DFT results

r²SCAN+rVV10 gives Se4TeZr [C2/m, monoclinic] a hole effective mass at 6 degrees from the crystallographic c direction of 0.12 m_0, a m_h* along b of 0.31 m_0 and an effective hole mass along a direction tilted 6° from the normal to the b–c plane of 0.60 m_0. r²SCAN predicts that AgBi2O6Pd [R3, rhombohedral] has a free-carrier plasma frequency of 0.62 eV, a root mean square (RMS) electron velocity on the Fermi surface of 1.12 ×10⁵ m/s, a resistivity–mean free path product (ρλ) of 155 ×10⁻¹⁶ Ω m², a minimum unscreened plasma frequency of 0.60 eV, a highest plasma frequency ω_p in any direction of 0.62 eV and a product of resistivity and electron mean free path along the most favourable axis of 148 ×10⁻¹⁶ Ω m². HSE06 with spin–orbit coupling gives CB electrons in CaGaO5Ta [C2/c, monoclinic] a Seebeck coefficient at 900 K and a carrier concentration of 1e+18 cm⁻³ of -677 μV K⁻¹, a Seebeck coefficient at 900 K and a carrier concentration of 1e+19 cm⁻³ of -480 μV K⁻¹, a Seebeck coefficient at 900 K and a carrier concentration of 1e+20 cm⁻³ of -290 μV K⁻¹ and a Seebeck coefficient at 900 K and a carrier concentration of 1e+21 cm⁻³ of -147 μV K⁻¹. r²SCAN+U gives BiCu3O4 [Pm-3n, cubic] an absorptive part of the interband relative permittivity at 0.5 eV of 16, an absorptive part of the interband relative permittivity at 0.75 eV of 4.1, an absorptive part of the interband relative permittivity at 1 eV of 2.0, an absorptive part of the interband relative permittivity at 1.25 eV of 0.90, an absorptive part of the interband relative permittivity at 1.5 eV of 0.37 and an absorptive part of the interband relative permittivity at 2 eV of 0.28. r²SCAN gives Hf5Ti [P-62m, hexagonal] a rigidity modulus of 58.0 GPa, a modulus of elasticity of 148 GPa, a Poisson's ratio of 0.28, a calculated density of 12.1 g/cc, a bulk modulus (K) of 110 GPa and a universal anisotropy index (5G_V/G_R + K_V/K_R − 6) of 0.01. HSE06 predicts that MnCr2O4 [Fd-3m] has a largest magnitude of the magnetisation integrated over one Mn-centred atomic sphere of 4.04 Bohr magnetons and a largest magnitude of the magnetisation integrated over one Cr-centred atomic sphere of 2.46 Bohr magnetons. r²SCAN gives double perovskite Ba2DyO6Os a size of the spin moment μ_S per osmium atom with spin-orbit interaction, neglecting 4f moments of 1.30 Bohr magnetons. r²SCAN+U gives CrO4Sn [I-4m2, tetragonal] an optical reflectivity R at 450 nm of 15 %, an optical reflectivity R at 550 nm of 14 %, an optical reflectivity R at 633 nm of 10 % and an optical reflectivity R at 650 nm of 12 %. r²SCAN predicts that IrAsTe [P213] has an Ir RMS displacement per axis at 0 K of 0.026 Å, an As RMS displacement per axis at 0 K of 0.034 Å and a Te RMS displacement per axis at 0 K of 0.030 Å. r²SCAN+U predicts that CoHLiO5P [P-1, triclinic] has a ΔH_f of -1.96 eV/atom. r²SCAN+rVV10 predicts that La3N3Ni2Si2 [I4/mmm, tetragonal] has a rigidity modulus of 74 GPa and a modulus of elasticity of 190 GPa. r²SCAN gives B6Nb2TaTi2 [Cmmm, orthorhombic] a N(E_F) including spin-orbit coupling of 0.19 per eV per atom and a SOC-corrected cohesive energy of 6.98 eV/atom. vdW-DF2 gives AuGa2La3 [P4/mmm, tetragonal] a V/N of 29.6 Å³/atom. r²SCAN predicts that As2Ga3P [P3m1, trigonal] (+1% uniaxial strain parallel to [0001]) has a V/N of 22.0 Å³/atom. LDA gives CaF2 [Fm-3m] (-3% biaxial strain in the (110) plane) a hole effective mass m_h* harmonically averaged over directions of 1.707 m_0, a strain-induced change in total energy of 13.15 meV/atom and an average in-plane stress (σ_xx + σ_yy)/2 (tensile > 0) of -5.649 GPa. r²SCAN+U gives CuLa2MnO6 [C2/m, monoclinic] (remark: has imaginary modes) a maximum imaginary frequency in the phonon spectrum (given as negative) of -53 cm⁻¹, a highest phonon frequency ω_max of 667 cm⁻¹ and a maximum longitudinal phonon frequency at the Gamma point of 666 cm⁻¹. r²SCAN predicts that Hf2NiZr [P4/mmm, tetragonal] has an average Bader volume of Hf of 19.1 Å3, an average Bader volume of Zr of 19.6 Å3 and an average Bader volume of Ni of 18.4 Å3. r²SCAN gives Ni2SnY2 [Immm, orthorhombic] a T_c assuming an effective Coulomb repulsion μ* of 0.10 of 0.60 K and a T_c assuming an effective Coulomb repulsion μ* of 0.16 of 0.00 K. r²SCAN gives L12 TiPd3 [Pm-3m] an optical reflectivity R at 450 nm of 55 %, an optical reflectivity R at 550 nm of 69 %, an optical reflectivity R at 633 nm of 69 % and an optical reflectivity R at 650 nm of 67 %. r²SCAN+rVV10 gives Ag2AsRbS4 [I-42m, tetragonal] a ΔH_f of -0.46 eV/atom. r²SCAN+U predicts that CoGa2O4 [P4_122, tetragonal] has a net magnetization of 0.00 μB per atom. r²SCANh predicts that face-centered cubic Ir has a T_Debye of 461 K. In experiments on it, the Debye temperature is 425 K (A1). r²SCAN gives AlB2-type Si2Yb an unscreened intraband plasma energy of 3.96 eV, a lowest of the three principal unscreened plasma energies of 3.27 eV, a lowest-energy plasmon of 16.28 eV, a localized surface plasmon resonance quality factor −ε_1/ε_2 at 633 nm of 0.62, a solar-weighted absorptance of an optically thick sample of 34 % and a visible transmittance T_vis at a film thickness of 10 nm of 22 %. r²SCAN+rVV10 gives cubic SrF2(110)/cubic PtP2(100), coincidence cell 2 an ideal work of separation of 0.396 J m-2, a shortest interfacial contact distance of 1.64 Å and an interface dipole (ID) of -1.55 eV.